DFT results

Within PBE, Pd₆Se [P4/mmm] is found to have a unit cell volume (7 atoms) of 114.2 Å³ and a volume per atom of 16.31 Å³.
Hg₄S₃Te [Pmn2₁] was studied in PBEsol, where its cell volume (16 atoms) equals 438.7 Å³.
La2Zn2Cu [C2/m] was studied in LDA, where its volume of the conventional unit cell (Z = 4) equals 435.3 Å³ and its volume per atom equals 21.76 Å³.
AgGaTe₂ [Pmn2₁] was studied in PET-OMat-S (machine-learned potential), where its unit cell volume (Z = 2) equals 257.1 Å³.
Within r²SCAN, Sn2PbSeTe2 [P3m1] is found to have a unit cell volume of 188.4 Å³ and a number of atoms in the cell of 6.
Within HSE06, NbRuAs [F4̄3m] is found to have a volume of the conventional unit cell of 205.1 Å³ and a number of formula units Z of 4.
Within PET-OMAD-S (machine-learned potential), ScNb₂B₄ [Immm] is found to have a cell volume V (14 atoms) of 147.6 Å³.
Within PBEsol, CuGe [P63/mmc] is found to have a unit cell volume of 60.21 Å³, a number of formula units Z of 2 and a volume per atom of 15.05 Å³.